beta-boron oxide (Cmc21), S incorporated on the O sublattice (S(O)), Wyckoff position 4a (0, 0.25, 0.93)
functional: r2SCAN with HSE06 band edges
zero-phonon line for electron capture in charge state +1: 8.26 eV
structural relaxation energy after a defect of charge +1 captures an electron: 1.11 eV
mean phonon energy of the q → q − 1 electron-capture transition with q = +1: 111 meV
lower bound to the Huang-Rhys S factor for electron capture at a centre in charge state +1: 10.0
vertical emission energy for radiative electron capture by the +1 state: 7.15 eV

ZrO2 (zirconia) (P42/nmc), La incorporated on the Zr sublattice (La(Zr))
functional: r2SCAN with HSE06 band edges
zero-phonon line for electron capture in charge state 0: 4.77 eV
structural relaxation energy after a defect of charge 0 captures an electron: 1.43 eV
mean phonon energy of the q → q − 1 electron-capture transition with q = 0: 56 meV
lower bound to the Huang-Rhys S factor for electron capture at a centre in charge state 0: 25.4
classical electron capture barrier ΔE_b (initial charge 0): 1.96 eV
vertical emission energy for radiative electron capture by the 0 state: 3.35 eV

SrAl2O4 (P63), interstitial O
functional: r2SCAN with HSE06 band edges
remark: further charges may be stable
ZPL (h⁺ capture at q = -2): 2.99 eV
relaxation energy for hole capture in charge state -2: 1.57 eV
vertical emission energy for radiative hole capture by the -2 state: 1.42 eV
emission linewidth at 300 K for hole capture by the -2 charge state: 0.74 eV

SiS2-type beryllium iodide, vacant Be site (Va(Be))
functional: r2SCAN+rVV10 with HSE06 band edges
zero-phonon line for electron capture in charge state -1: 2.48 eV
structural relaxation energy after a defect of charge -1 captures an electron: 0.84 eV
mean phonon energy of the q → q − 1 electron-capture transition with q = -1: 25 meV
classical electron capture barrier ΔE_b (initial charge -1): 0.79 eV
vertical emission energy for radiative electron capture by the -1 state: 1.64 eV
emission bandwidth at 300 K for electron capture by a center of charge -1: 0.51 eV

rhombohedral barium titanate, Ru incorporated on the Ba sublattice (Ru(Ba))
functional: DD-RSH-CAM
remark: further charges may be stable
zero-phonon line for electron capture in charge state +2: 2.96 eV
structural relaxation energy after a defect of charge +2 captures an electron: 1.01 eV
mean phonon energy of the q → q − 1 electron-capture transition with q = +2: 73 meV
lower bound to the Huang-Rhys S factor for electron capture at a centre in charge state +2: 14.0
classical electron capture barrier ΔE_b (initial charge +2): 0.93 eV
vertical emission energy for radiative electron capture by the +2 state: 1.95 eV

BaZn(BO3)F (P-6), Zn vacancy
functional: r2SCAN with HSE06 band edges
zero-phonon line for electron capture in charge state -1: 2.95 eV
structural relaxation energy after a defect of charge -1 captures an electron: 1.38 eV
mean phonon energy of the q → q − 1 electron-capture transition with q = -1: 85 meV
lower bound to the Huang-Rhys S factor for electron capture at a centre in charge state -1: 16.3
classical electron capture barrier ΔE_b (initial charge -1): 0.44 eV
vertical emission energy for radiative electron capture by the -1 state: 1.56 eV

Th2O(PO4)2 (dithorium oxide phosphate) (Cmce), N incorporated on the O sublattice (N(O)), at (x, y, z) = (0.17, 0.18, 0.42), Wyckoff 16g
functional: r2SCAN with HSE06 band edges
zero-phonon line for electron capture in charge state 0: 4.46 eV
structural relaxation energy after a defect of charge 0 captures an electron: 1.34 eV
mean phonon energy of the q → q − 1 electron-capture transition with q = 0: 75 meV
lower bound to the Huang-Rhys S factor for electron capture at a centre in charge state 0: 17.9
classical electron capture barrier ΔE_b (initial charge 0): 1.81 eV
vertical emission energy for radiative electron capture by the 0 state: 3.12 eV

MgZn7Se8 (F-43m), Zn-on-Se antisite defect (Zn(Se)), at (0.63, 0.63, 0.63) on a 16e lattice site
functional: DD-RSH-CAM
ZPL (h⁺ capture at q = +1): 2.00 eV
relaxation energy for hole capture in charge state +1: 0.78 eV
average phonon energy for hole capture in charge state +1: 16 meV
lower limit of the Huang-Rhys parameter for hole capture at q = +1: 48.5
crossing-point barrier for nonradiative multiphonon hole capture by the center in charge state +1: 0.48 eV
vertical emission energy for radiative hole capture by the +1 state: 1.23 eV

4H-SiC (P63mc), Li on C's site, site 2a at 0 0 0.19
functional: HSE
remark: further charges may be stable
zero-phonon line for electron capture in charge state +2: 1.68 eV
structural relaxation energy after a defect of charge +2 captures an electron: 0.56 eV
mean phonon energy of the q → q − 1 electron-capture transition with q = +2: 54 meV
lower bound to the Huang-Rhys S factor for electron capture at a centre in charge state +2: 10.4
classical electron capture barrier ΔE_b (initial charge +2): 0.56 eV
vertical emission energy for radiative electron capture by the +2 state: 1.12 eV

ScWN3 (P21/m), interstitial Sc
functional: r2SCAN with HSE06 band edges
remark: further charges may be stable
ZPL (h⁺ capture at q = +2): 1.67 eV
relaxation energy for hole capture in charge state +2: 0.26 eV
average phonon energy for hole capture in charge state +2: 72 meV
lower limit of the Huang-Rhys parameter for hole capture at q = +2: 3.5
crossing-point barrier for nonradiative multiphonon hole capture by the center in charge state +2: 1.95 eV
vertical emission energy for radiative hole capture by the +2 state: 1.41 eV

Tm6UO12 (R-3), vacant Tm site (Va(Tm))
functional: r2SCAN with HSE06 band edges
zero-phonon line for electron capture in charge state -2: 1.72 eV
structural relaxation energy after a defect of charge -2 captures an electron: 1.03 eV
mean phonon energy of the q → q − 1 electron-capture transition with q = -2: 43 meV
lower bound to the Huang-Rhys S factor for electron capture at a centre in charge state -2: 23.9
classical electron capture barrier ΔE_b (initial charge -2): 0.12 eV
vertical emission energy for radiative electron capture by the -2 state: 0.69 eV

In2SnO5 (Cmcm), N on O's site, site 4c at 0 0.75 0.25
functional: r2SCAN with HSE06 band edges
ZPL (h⁺ capture at q = -1): 1.66 eV
relaxation energy for hole capture in charge state -1: 0.64 eV
average phonon energy for hole capture in charge state -1: 47 meV
lower limit of the Huang-Rhys parameter for hole capture at q = -1: 13.6
crossing-point barrier for nonradiative multiphonon hole capture by the center in charge state -1: 0.40 eV
vertical emission energy for radiative hole capture by the -1 state: 1.02 eV

Mg3Se2S (Cc), F on S's site
functional: r2SCAN+rVV10 with HSE06 band edges
ZPL (h⁺ capture at q = 0): 3.06 eV
relaxation energy for hole capture in charge state 0: 0.85 eV
average phonon energy for hole capture in charge state 0: 30 meV
lower limit of the Huang-Rhys parameter for hole capture at q = 0: 28.2
crossing-point barrier for nonradiative multiphonon hole capture by the center in charge state 0: 1.42 eV
vertical emission energy for radiative hole capture by the 0 state: 2.20 eV

ZrOS (zirconium oxysulfide) (P213), Nb incorporated on the Zr sublattice (Nb(Zr))
functional: r2SCAN with HSE06 band edges
ZPL (h⁺ capture at q = 0): 2.22 eV
relaxation energy for hole capture in charge state 0: 0.48 eV
average phonon energy for hole capture in charge state 0: 60 meV
lower limit of the Huang-Rhys parameter for hole capture at q = 0: 8.0
crossing-point barrier for nonradiative multiphonon hole capture by the center in charge state 0: 1.57 eV
vertical emission energy for radiative hole capture by the 0 state: 1.74 eV

orthorhombic scandium tungstate, native Sc interstitial (Sc(i))
functional: r2SCAN with HSE06 band edges
remark: further charges may be stable
ZPL (h⁺ capture at q = +2): 3.51 eV
relaxation energy for hole capture in charge state +2: 1.34 eV
average phonon energy for hole capture in charge state +2: 81 meV
lower limit of the Huang-Rhys parameter for hole capture at q = +2: 16.6
crossing-point barrier for nonradiative multiphonon hole capture by the center in charge state +2: 0.88 eV
vertical emission energy for radiative hole capture by the +2 state: 2.17 eV

RbIn5S8 (C2/m), vacant Rb site (Va(Rb))
functional: r2SCAN with HSE06 band edges
remark: further charges may be stable
zero-phonon line for electron capture in charge state 0: 1.85 eV
structural relaxation energy after a defect of charge 0 captures an electron: 0.87 eV
mean phonon energy of the q → q − 1 electron-capture transition with q = 0: 23 meV
lower bound to the Huang-Rhys S factor for electron capture at a centre in charge state 0: 37.2
classical electron capture barrier ΔE_b (initial charge 0): 0.28 eV
vertical emission energy for radiative electron capture by the 0 state: 0.98 eV

GaAl7O12 (R-3), Mn incorporated on the Ga sublattice (Mn(Ga))
functional: HSE
ZPL (h⁺ capture at q = -1): 3.73 eV
relaxation energy for hole capture in charge state -1: 1.51 eV
average phonon energy for hole capture in charge state -1: 74 meV
lower limit of the Huang-Rhys parameter for hole capture at q = -1: 20.4
crossing-point barrier for nonradiative multiphonon hole capture by the center in charge state -1: 0.82 eV
vertical emission energy for radiative hole capture by the -1 state: 2.22 eV

tetragonal scheelite bismuth vanadate, Pb incorporated on the Bi sublattice (Pb(Bi))
functional: r2SCAN with HSE06 band edges
zero-phonon line for electron capture in charge state 0: 2.50 eV
structural relaxation energy after a defect of charge 0 captures an electron: 0.57 eV
mean phonon energy of the q → q − 1 electron-capture transition with q = 0: 66 meV
lower bound to the Huang-Rhys S factor for electron capture at a centre in charge state 0: 8.6
classical electron capture barrier ΔE_b (initial charge 0): 1.65 eV
vertical emission energy for radiative electron capture by the 0 state: 1.93 eV

stannite-type CuZn2InSe4, F incorporated on the Se sublattice (F(Se))
functional: r2SCAN with HSE06 band edges
ZPL (h⁺ capture at q = -1): 1.01 eV

LiTa3O8 (C2/c), vacant O site (Va(O)), crystallographic site 8f, atomic coordinates (0.15, 0.05, 0.06)
functional: DD-RSH-CAM
remark: further charges may be stable
ZPL (h⁺ capture at q = +1): 4.72 eV
relaxation energy for hole capture in charge state +1: 1.53 eV
average phonon energy for hole capture in charge state +1: 63 meV
lower limit of the Huang-Rhys parameter for hole capture at q = +1: 24.4
crossing-point barrier for nonradiative multiphonon hole capture by the center in charge state +1: 1.66 eV
vertical emission energy for radiative hole capture by the +1 state: 3.19 eV

ZB gallium arsenide, Mo incorporated on the Ga sublattice (Mo(Ga))
functional: DD-RSH-CAM
ZPL (h⁺ capture at q = 0): 0.85 eV
relaxation energy for hole capture in charge state 0: 0.27 eV
average phonon energy for hole capture in charge state 0: 22 meV
lower limit of the Huang-Rhys parameter for hole capture at q = 0: 12.5
crossing-point barrier for nonradiative multiphonon hole capture by the center in charge state 0: 0.30 eV
vertical emission energy for radiative hole capture by the 0 state: 0.57 eV

orthorhombic barium fluoride, Sr incorporated on the Ba sublattice (Sr(Ba))
functional: r2SCAN with HSE06 band edges
remark: further charges may be stable
zero-phonon line for electron capture in charge state +1: 7.35 eV
structural relaxation energy after a defect of charge +1 captures an electron: 2.71 eV
mean phonon energy of the q → q − 1 electron-capture transition with q = +1: 46 meV
lower bound to the Huang-Rhys S factor for electron capture at a centre in charge state +1: 58.7
classical electron capture barrier ΔE_b (initial charge +1): 1.99 eV
vertical emission energy for radiative electron capture by the +1 state: 4.64 eV

BaYCuTe3 (Cmcm), Zr incorporated on the Y sublattice (Zr(Y))
functional: r2SCAN+rVV10 with HSE06 band edges
remark: further charges may be stable
ZPL (h⁺ capture at q = 0): 0.81 eV
relaxation energy for hole capture in charge state 0: 0.18 eV
vertical emission energy for radiative hole capture by the 0 state: 0.64 eV
emission linewidth at 300 K for hole capture by the 0 charge state: 0.22 eV

YPS4 (yttrium thiophosphate) (I41/acd), vacant Y site (Va(Y)), Wyckoff position 8a (0, 0.25, 0.38)
functional: r2SCAN with HSE06 band edges
remark: further charges may be stable
zero-phonon line for electron capture in charge state -2: 1.66 eV
structural relaxation energy after a defect of charge -2 captures an electron: 0.44 eV
mean phonon energy of the q → q − 1 electron-capture transition with q = -2: 38 meV
lower bound to the Huang-Rhys S factor for electron capture at a centre in charge state -2: 11.6
classical electron capture barrier ΔE_b (initial charge -2): 0.84 eV
vertical emission energy for radiative electron capture by the -2 state: 1.22 eV